Task: estimate the r2SCAN result for FePd6Ga (P4/mmm).
Answer: imaginary part of the dielectric constant due to interband transitions at 3 eV 12 and imaginary part of the dielectric constant due to interband transitions at 5 eV 5.6

Q: What does r2SCAN give for Mn3Fe (Cmmm)?
A: The imaginary part of the dielectric constant due to interband transitions at 3 eV is 14 and the imaginary part of the dielectric constant due to interband transitions at 5 eV is 7.8.

Task: estimate the r2SCAN result for Zr2VRh (P4/mmm).
Answer: imaginary part of the dielectric constant due to interband transitions at 3 eV 15 and imaginary part of the dielectric constant due to interband transitions at 5 eV 13

Q: What does r2SCAN give for BaSrInSn (Amm2)?
A: The imaginary part of the dielectric constant due to interband transitions at 0.5 eV is 6.0, the imaginary part of the dielectric constant due to interband transitions at 0.75 eV is 6.6, the imaginary part of the dielectric constant due to interband transitions at 1 eV is 13, the imaginary part of the dielectric constant due to interband transitions at 1.25 eV is 13, the imaginary part of the dielectric constant due to interband transitions at 1.5 eV is 13 and the imaginary part of the dielectric constant due to interband transitions at 2 eV is 16.

Task: estimate the r2SCAN result for La5Ru3Ga2 (I213).
Answer: imaginary part of the dielectric constant due to interband transitions at 0.5 eV 50, imaginary part of the dielectric constant due to interband transitions at 0.75 eV 41, imaginary part of the dielectric constant due to interband transitions at 1 eV 29, imaginary part of the dielectric constant due to interband transitions at 1.25 eV 30, imaginary part of the dielectric constant due to interband transitions at 1.5 eV 31 and imaginary part of the dielectric constant due to interband transitions at 2 eV 26

Task: estimate the r2SCAN result for CaMg2Ga4 (C2/c).
Answer: imaginary part of the dielectric constant due to interband transitions at 3 eV 18 and imaginary part of the dielectric constant due to interband transitions at 5 eV 4.9

Q: What does r2SCAN give for NiB4 (Cm)?
A: The imaginary part of the dielectric constant due to interband transitions at 0.5 eV is 23, the imaginary part of the dielectric constant due to interband transitions at 0.75 eV is 43, the imaginary part of the dielectric constant due to interband transitions at 1 eV is 27, the imaginary part of the dielectric constant due to interband transitions at 1.25 eV is 20, the imaginary part of the dielectric constant due to interband transitions at 1.5 eV is 14 and the imaginary part of the dielectric constant due to interband transitions at 2 eV is 9.9.

Q: What does r2SCAN give for Mg2AgAl (Pmmm)?
A: The imaginary part of the dielectric constant due to interband transitions at 3 eV is 5.9 and the imaginary part of the dielectric constant due to interband transitions at 5 eV is 1.5.

Q: What does r2SCAN give for Sr2MgPd2 (C2/m)?
A: The imaginary part of the dielectric constant due to interband transitions at 0.5 eV is 71, the imaginary part of the dielectric constant due to interband transitions at 0.75 eV is 44, the imaginary part of the dielectric constant due to interband transitions at 1 eV is 30, the imaginary part of the dielectric constant due to interband transitions at 1.25 eV is 20, the imaginary part of the dielectric constant due to interband transitions at 1.5 eV is 16 and the imaginary part of the dielectric constant due to interband transitions at 2 eV is 9.9.

Q: What does r2SCAN give for ZnIn4Ga5 (C2)?
A: The imaginary part of the dielectric constant due to interband transitions at 3 eV is 7.1 and the imaginary part of the dielectric constant due to interband transitions at 5 eV is 1.8.

Task: estimate the r2SCAN result for Ba2Ga3Al4Si (P-4m2).
Answer: imaginary part of the dielectric constant due to interband transitions at 3 eV 18 and imaginary part of the dielectric constant due to interband transitions at 5 eV 5.4

Q: What does r2SCAN give for CaZn3Si (Imma)?
A: The imaginary part of the dielectric constant due to interband transitions at 0.5 eV is 17, the imaginary part of the dielectric constant due to interband transitions at 0.75 eV is 28, the imaginary part of the dielectric constant due to interband transitions at 1 eV is 31, the imaginary part of the dielectric constant due to interband transitions at 1.25 eV is 25, the imaginary part of the dielectric constant due to interband transitions at 1.5 eV is 22 and the imaginary part of the dielectric constant due to interband transitions at 2 eV is 19.

Task: estimate the r2SCAN result for TiNbNiAu (P4mm).
Answer: imaginary part of the dielectric constant due to interband transitions at 0.5 eV 10, imaginary part of the dielectric constant due to interband transitions at 0.75 eV 34, imaginary part of the dielectric constant due to interband transitions at 1 eV 40, imaginary part of the dielectric constant due to interband transitions at 1.25 eV 27, imaginary part of the dielectric constant due to interband transitions at 1.5 eV 28 and imaginary part of the dielectric constant due to interband transitions at 2 eV 32

Q: What does r2SCAN give for La2PdN (Cmcm)?
A: The imaginary part of the dielectric constant due to interband transitions at 3 eV is 8.8 and the imaginary part of the dielectric constant due to interband transitions at 5 eV is 7.7.

Task: estimate the r2SCAN result for Nb2NiPd (P4/mmm).
Answer: imaginary part of the dielectric constant due to interband transitions at 3 eV 19 and imaginary part of the dielectric constant due to interband transitions at 5 eV 12

Task: estimate the r2SCAN result for Ni4PdIn (F-43m).
Answer: imaginary part of the dielectric constant due to interband transitions at 0.5 eV 77, imaginary part of the dielectric constant due to interband transitions at 0.75 eV 44, imaginary part of the dielectric constant due to interband transitions at 1 eV 34, imaginary part of the dielectric constant due to interband transitions at 1.25 eV 27, imaginary part of the dielectric constant due to interband transitions at 1.5 eV 24 and imaginary part of the dielectric constant due to interband transitions at 2 eV 17

Q: What does r2SCAN give for Heusler Co2VAl?
A: The imaginary part of the dielectric constant due to interband transitions at 3 eV is 27 and the imaginary part of the dielectric constant due to interband transitions at 5 eV is 5.3.

Task: estimate the r2SCAN result for MgTiIn2 (P4/mmm).
Answer: imaginary part of the dielectric constant due to interband transitions at 0.5 eV 15, imaginary part of the dielectric constant due to interband transitions at 0.75 eV 26, imaginary part of the dielectric constant due to interband transitions at 1 eV 32, imaginary part of the dielectric constant due to interband transitions at 1.25 eV 31, imaginary part of the dielectric constant due to interband transitions at 1.5 eV 31 and imaginary part of the dielectric constant due to interband transitions at 2 eV 22

Q: What does r2SCAN give for PtAg2Au (C2/m)?
A: The imaginary part of the dielectric constant due to interband transitions at 3 eV is 9.9 and the imaginary part of the dielectric constant due to interband transitions at 5 eV is 5.2.

Task: estimate the r2SCAN result for La2RuIr3Sb4 (P-4m2).
Answer: imaginary part of the dielectric constant due to interband transitions at 3 eV 11 and imaginary part of the dielectric constant due to interband transitions at 5 eV 8.5

Task: estimate the r2SCAN result for LaZn9In2 (R-3m).
Answer: imaginary part of the dielectric constant due to interband transitions at 0.5 eV 171, imaginary part of the dielectric constant due to interband transitions at 0.75 eV 123, imaginary part of the dielectric constant due to interband transitions at 1 eV 80, imaginary part of the dielectric constant due to interband transitions at 1.25 eV 55, imaginary part of the dielectric constant due to interband transitions at 1.5 eV 49 and imaginary part of the dielectric constant due to interband transitions at 2 eV 31

Task: estimate the r2SCAN+rVV10 result for La4GaSe3 (Pm-3m).
Answer: imaginary part of the dielectric constant due to interband transitions at 3 eV 5.2 and imaginary part of the dielectric constant due to interband transitions at 5 eV 9.4

Task: estimate the r2SCAN result for Nb2PtGa (Pmmm).
Answer: imaginary part of the dielectric constant due to interband transitions at 0.5 eV 74, imaginary part of the dielectric constant due to interband transitions at 0.75 eV 38, imaginary part of the dielectric constant due to interband transitions at 1 eV 30, imaginary part of the dielectric constant due to interband transitions at 1.25 eV 23, imaginary part of the dielectric constant due to interband transitions at 1.5 eV 23 and imaginary part of the dielectric constant due to interband transitions at 2 eV 26

Task: estimate the r2SCAN result for Mg3AuN (Pm-3m).
Answer: imaginary part of the dielectric constant due to interband transitions at 3 eV 5.6 and imaginary part of the dielectric constant due to interband transitions at 5 eV 5.7

Task: estimate the r2SCAN result for YCuZn11 (C2/m).
Answer: imaginary part of the dielectric constant due to interband transitions at 0.5 eV 79, imaginary part of the dielectric constant due to interband transitions at 0.75 eV 51, imaginary part of the dielectric constant due to interband transitions at 1 eV 41, imaginary part of the dielectric constant due to interband transitions at 1.25 eV 30, imaginary part of the dielectric constant due to interband transitions at 1.5 eV 25 and imaginary part of the dielectric constant due to interband transitions at 2 eV 24

Q: What does r2SCAN give for Ta9Nb2 (C2/m)?
A: The imaginary part of the dielectric constant due to interband transitions at 0.5 eV is 23, the imaginary part of the dielectric constant due to interband transitions at 0.75 eV is 8.8, the imaginary part of the dielectric constant due to interband transitions at 1 eV is 7.3, the imaginary part of the dielectric constant due to interband transitions at 1.25 eV is 8.1, the imaginary part of the dielectric constant due to interband transitions at 1.5 eV is 7.8 and the imaginary part of the dielectric constant due to interband transitions at 2 eV is 6.7.

Task: estimate the r2SCAN result for ordered AgSe0.5S0.5 (Cm).
Answer: imaginary part of the dielectric constant due to interband transitions at 0.5 eV 24, imaginary part of the dielectric constant due to interband transitions at 0.75 eV 42, imaginary part of the dielectric constant due to interband transitions at 1 eV 44, imaginary part of the dielectric constant due to interband transitions at 1.25 eV 29, imaginary part of the dielectric constant due to interband transitions at 1.5 eV 18 and imaginary part of the dielectric constant due to interband transitions at 2 eV 11

Task: estimate the r2SCAN result for BaZn2In9 (P6/mmm).
Answer: imaginary part of the dielectric constant due to interband transitions at 3 eV 8.5 and imaginary part of the dielectric constant due to interband transitions at 5 eV 1.4

Q: What does r2SCAN give for LaNi4Au (F-43m)?
A: The imaginary part of the dielectric constant due to interband transitions at 0.5 eV is 52, the imaginary part of the dielectric constant due to interband transitions at 0.75 eV is 42, the imaginary part of the dielectric constant due to interband transitions at 1 eV is 34, the imaginary part of the dielectric constant due to interband transitions at 1.25 eV is 43, the imaginary part of the dielectric constant due to interband transitions at 1.5 eV is 37 and the imaginary part of the dielectric constant due to interband transitions at 2 eV is 25.

Q: What does r2SCAN give for ZnGa2AlAs4 (I-42m)?
A: The imaginary part of the dielectric constant due to interband transitions at 0.5 eV is 4.4, the imaginary part of the dielectric constant due to interband transitions at 0.75 eV is 8.1, the imaginary part of the dielectric constant due to interband transitions at 1 eV is 8.2, the imaginary part of the dielectric constant due to interband transitions at 1.25 eV is 4.3, the imaginary part of the dielectric constant due to interband transitions at 1.5 eV is 2.4 and the imaginary part of the dielectric constant due to interband transitions at 2 eV is 0.97.

Task: estimate the r2SCAN result for MgIn2Ga3 (C2/c).
Answer: imaginary part of the dielectric constant due to interband transitions at 0.5 eV 238, imaginary part of the dielectric constant due to interband transitions at 0.75 eV 123, imaginary part of the dielectric constant due to interband transitions at 1 eV 75, imaginary part of the dielectric constant due to interband transitions at 1.25 eV 50, imaginary part of the dielectric constant due to interband transitions at 1.5 eV 35 and imaginary part of the dielectric constant due to interband transitions at 2 eV 21

Q: What does r2SCAN give for NbAs2 (C2/m)?
A: The imaginary part of the dielectric constant due to interband transitions at 3 eV is 24 and the imaginary part of the dielectric constant due to interband transitions at 5 eV is 17.